At the AM05 level, rhombohedral AgCl<sub>3</sub> (space group R-3m) shows a cell volume (hexagonal axes, Z = 3) of 315.8 Å³.

At the GGA-PBEsol level, Bi₆AlTl₅ (space group No. 139) shows a cell volume of 700.0 Å³ and a number of atoms in the cell of 24.

At the HSE06+D3 level, monoclinic RhBr<sub>3</sub> (space group C2/m) shows a cell volume (16 atoms) of 428.4 Å³.

At the r²SCAN+rVV10 level, orthorhombic PuTeO<sub>5</sub> (space group Pbcm) shows a cell volume (28 atoms) of 416.1 Å³.

At the GGA-PBEsol level, tetragonal Ag<sub>3</sub>AlS<sub>4</sub> (space group I-42m) shows a cell volume of 340.8 Å³, a number of atoms in the cell of 16 and a volume per atom of 21.30 Å³.

At the GGA-PBEsol level, orthorhombic BaSr<sub>3</sub>S<sub>6</sub> (space group Imm2) shows a cell volume of 503.6 Å³, a number of formula units Z of 2 and a volume per atom of 25.18 Å³.

According to GGA-PBEsol, monoclinic Cd<sub>2</sub>Sn<sub>2</sub>AsSb<sub>3</sub> (space group C2) has a cell volume (16 atoms) of 521.7 Å³.

According to LDA, K2InLiTeSe (space group I212121) has a cell volume of 704.4 Å³ and a number of formula units Z of 4.

According to GGA-PBE, orthorhombic SnGeO<sub>4</sub> (space group Imm2) has a cell volume of 535.9 Å³, a number of formula units Z of 8 and a volume per atom of 11.16 Å³.

According to r²SCAN, tetragonal Dy<sub>2</sub>ReO<sub>5</sub> (space group I4/m) has a cell volume (32 atoms) of 416.6 Å³ and a volume per atom of 13.02 Å³.

At the r²SCAN level, tetragonal MgAg<sub>12</sub>Ga<sub>3</sub> (space group P4/mmm) shows a cell volume (16 atoms) of 273.0 Å³.

At the PET-MAD-S 1.6+D3(BJ) (machine-learned potential) level, orthorhombic InSe (space group Pnnm) shows a cell volume of 212.2 Å³ and a number of formula units Z of 4.

At the r²SCAN level, orthorhombic Sr<sub>2</sub>Ca<sub>5</sub>Ni<sub>2</sub> (space group Cmce) shows a cell volume (Z = 4) of 1272 Å³.

At the GGA-PBEsol level, monoclinic CdSe (space group C2/m) shows a cell volume (4 atoms) of 89.06 Å³.

According to RPBE+D4+SOC, trigonal Hg<sub>2</sub>Cd<sub>4</sub>Se<sub>3</sub>Te<sub>3</sub> (space group P3m1) has a cell volume of 379.3 Å³ and a number of atoms in the cell of 12.

At the HSE level, monoclinic In<sub>7</sub>Ga<sub>8</sub>Al<sub>16</sub>SbO<sub>48</sub> (space group P2) shows a cell volume of 934.4 Å³ and a number of atoms in the cell of 80.

At the GGA-PBEsol level, monoclinic LaYFe<sub>2</sub>CGe<sub>2</sub> (space group Cm) shows a cell volume of 233.7 Å³ and a number of formula units Z of 2.

According to r²SCAN, ScCoBC (space group Pmc21) has a cell volume (Z = 6) of 264.6 Å³.

At the r²SCAN level, orthorhombic Nd<sub>2</sub>Rh<sub>2</sub>Al (space group Immm) shows a cell volume of 214.9 Å³ and a number of atoms in the cell of 10.

According to rVV10, Pb3O4 (space group P21/c) has a cell volume of 266.5 Å³ and a number of atoms in the cell of 14.

According to revPBE, rhombohedral CsAgF<sub>2</sub> (space group R-3m) has a cell volume (hexagonal axes, Z = 3) of 257.7 Å³.

At the HSE level, trigonal Ba<sub>2</sub>CoZnO<sub>2</sub>S<sub>2</sub> (space group P3m1) shows a cell volume of 171.2 Å³ and a number of atoms in the cell of 8.

According to r²SCAN, trigonal BaZrTeO<sub>6</sub> (space group P-31c) has a cell volume (18 atoms) of 290.9 Å³ and a volume per atom of 16.16 Å³.

At the r²SCAN level, tetragonal Hf<sub>2</sub>CuCd (space group P4mm) shows a cell volume (4 atoms) of 75.84 Å³.

According to r²SCAN, monoclinic Cs<sub>2</sub>SnW<sub>3</sub>O<sub>12</sub> (space group C2) has a cell volume of 564.5 Å³, a number of formula units Z of 2 and a volume per atom of 15.68 Å³.

At the GGA-PBEsol level, antiperovskite Mn3GaC (space group Pm-3m) shows a cell volume of 53.20 Å³ and a number of atoms in the cell of 5.

According to GGA-PBEsol, hexagonal LiZnP (space group P6<sub>3</sub>mc) has a cell volume of 87.96 Å³, a number of formula units Z of 2 and a volume per atom of 14.66 Å³.

According to r²SCAN, orthorhombic Ti<sub>6</sub>MnRu<sub>5</sub> (space group Immm) has a cell volume of 340.6 Å³ and a number of atoms in the cell of 24.

According to PET-OMat-S (machine-learned potential), HfPdCu4 (space group F-43m) has a cell volume (24 atoms) of 326.8 Å³.

According to optB88-vdW, Ni5Al4Si (space group P4/mmm) has a cell volume of 118.9 Å³ and a number of atoms in the cell of 10.

According to EAM (force field), tetragonal PdPtCu<sub>2</sub> (space group P4/mmm) has a cell volume (4 atoms) of 52.10 Å³.

According to r²SCAN, NbNiSi (space group Imm2) has a cell volume (Z = 4) of 161.3 Å³.